DFT results

Crystal  Space group  Method  Result
tetragonal ZrNbMo2 intermetallic  P4/mmm  DFT-r2SCAN  elastic tensor component C11 280 GPa; elastic tensor component C12 146 GPa; elastic tensor component C13 127 GPa; elastic tensor component C33 268 GPa; elastic tensor component C44 24.3 GPa; elastic tensor component C66 22.6 GPa
triclinic Ta3V(PO4)6  P1  r²SCAN+U  elastic tensor component C11 161 GPa; elastic tensor component C12 40.4 GPa; elastic tensor component C13 56.2 GPa; elastic tensor component C22 155 GPa; elastic tensor component C23 55.1 GPa; elastic tensor component C33 73.0 GPa
monoclinic iron niobium sulfide (Fe2NbS3)  P2_1/m  r²SCAN+rVV10  elastic tensor component C46 27.7 GPa
triclinic Ca2La2MgTi3O12  P1  DFT-r2SCAN  elastic tensor component C11 294 GPa; elastic tensor component C12 94.1 GPa; elastic tensor component C13 114 GPa; elastic tensor component C22 244 GPa; elastic tensor component C23 98.5 GPa; elastic tensor component C33 296 GPa
CoNi3  R-3m  DFT-r2SCAN  elastic tensor component C11 413 GPa; elastic tensor component C12 152 GPa; elastic tensor component C13 113 GPa; elastic tensor component C33 424 GPa; elastic tensor component C44 86.1 GPa; elastic tensor component C14 39.6 GPa
orthorhombic Yb3Cu6Sn5 intermetallic  Immm  DFT-r2SCAN  elastic tensor component C44 47.1 GPa; elastic tensor component C55 52.9 GPa; elastic tensor component C66 43.5 GPa
monoclinic barium gold arsenide (Ba5AuAs)  P2_1/m  r²SCAN+rVV10  elastic tensor component C11 21.5 GPa; elastic tensor component C12 6.3 GPa; elastic tensor component C13 7.8 GPa; elastic tensor component C22 31.2 GPa; elastic tensor component C23 7.9 GPa; elastic tensor component C33 10.9 GPa
monoclinic La3Au4In7 intermetallic  C2/m  DFT-r2SCAN  elastic tensor component C11 134 GPa; elastic tensor component C12 46.9 GPa; elastic tensor component C13 45.9 GPa; elastic tensor component C22 133 GPa; elastic tensor component C23 64.6 GPa; elastic tensor component C33 119 GPa
orthorhombic calcium palladium arsenide (Ca2Pd2As)  Immm  DFT-r2SCAN  elastic tensor component C44 16.5 GPa; elastic tensor component C55 13.0 GPa; elastic tensor component C66 51.1 GPa
tetragonal SmPd2Ga2 intermetallic  I4/mmm  DFT-r2SCAN  elastic tensor component C11 117 GPa; elastic tensor component C12 91.0 GPa; elastic tensor component C13 107 GPa; elastic tensor component C33 146 GPa; elastic tensor component C44 44.7 GPa; elastic tensor component C66 18.7 GPa
hexagonal Nd3AgSiS7  P6_3  DFT-r2SCAN  elastic tensor component C11 118 GPa; elastic tensor component C12 40.6 GPa; elastic tensor component C13 50.6 GPa; elastic tensor component C33 125 GPa; elastic tensor component C44 35.6 GPa
parawollastonite (CaSiO3)  P21/c  DFT-r2SCAN  elastic tensor component C11 191 GPa; elastic tensor component C12 56.3 GPa; elastic tensor component C13 56.0 GPa; elastic tensor component C22 208 GPa; elastic tensor component C23 71.6 GPa; elastic tensor component C33 167 GPa
rhombohedral NiS2O6  R3  r²SCAN+U+rVV10  elastic tensor component C11 96.8 GPa; elastic tensor component C12 18.6 GPa; elastic tensor component C13 1.4 GPa; elastic tensor component C33 42.5 GPa; elastic tensor component C44 6.5 GPa; elastic tensor component C14 -0.8 GPa
orthorhombic Y4Cu3Ag intermetallic  Pmmm  DFT-r2SCAN  elastic tensor component C44 33.1 GPa; elastic tensor component C55 36.4 GPa; elastic tensor component C66 36.0 GPa
orthorhombic ditantalum silicide  Pnma  DFT-r2SCAN  elastic tensor component C11 390 GPa; elastic tensor component C12 188 GPa; elastic tensor component C13 107 GPa; elastic tensor component C22 309 GPa; elastic tensor component C23 144 GPa; elastic tensor component C33 411 GPa
CoPt3Te8  C2/m  r²SCAN+rVV10  elastic tensor component C11 46.1 GPa; elastic tensor component C12 27.1 GPa; elastic tensor component C13 28.1 GPa; elastic tensor component C22 165 GPa; elastic tensor component C23 51.5 GPa; elastic tensor component C33 167 GPa